Simulation summary

crystal  space group  theory  result
Li8Co5Fe3O16  P2/m  r²SCAN+U  cell volume 272.3 Å³; number of formula units Z 1
Na2CdSTe  Cm  GGA-PBEsol  cell volume 257.4 Å³; number of formula units Z 2; volume per atom 25.74 Å³
CsClF2  P63/mmc  HSE  cell volume (Z = 2) 248.2 Å³
lead selenide (PbSe)  Pm-3m  GGA-PBE  cell volume (Z = 1) 54.16 Å³
Cu2MgZrO4  P2/m  r²SCANh  cell volume (8 atoms) 100.6 Å³
Ni3Pt  I4/mmm  GGA-PBEsol  cell volume 93.10 Å³; number of atoms in the cell 8
CaNi4O8  R-3m  PET-OMat-S (machine-learned potential)  cell volume (hexagonal axes) 473.1 Å³; number of formula units Z 3
Ba2TiNbSe6  P-3m1  PET-OMAD-S (machine-learned potential)  cell volume 250.9 Å³; number of atoms in the cell 10; volume per atom 25.09 Å³
TiRu2RhAl2  P4mm  PET-OMat-S (machine-learned potential)  cell volume 83.81 Å³; number of atoms in the cell 6; volume per atom 13.97 Å³
antifluorite magnesium stannide  -  CHGNet 0.3.0 (machine-learned potential)  cell volume (Z = 4) 316.3 Å³
BaAu2SnS4  I222  PET-OMat-S (machine-learned potential)  cell volume 442.8 Å³; number of atoms in the cell 16; volume per atom 27.68 Å³
cubic germanium monosulfide  Fm-3m  PET-OMat-S (machine-learned potential)  cell volume 160.7 Å³; number of formula units Z 4; volume per atom 20.08 Å³
W2MoTe4  P-1  r²SCAN+rVV10  cell volume (Z = 2) 359.7 Å³
Ir3AgCu2  P3m1  MACE-MPA-0 (machine-learned potential)  cell volume (6 atoms) 85.56 Å³
InGa2BN4  P-4m2  MS1  cell volume (8 atoms) 86.17 Å³
KLiGa2S4  I-4  r²SCAN  cell volume 365.9 Å³; number of formula units Z 2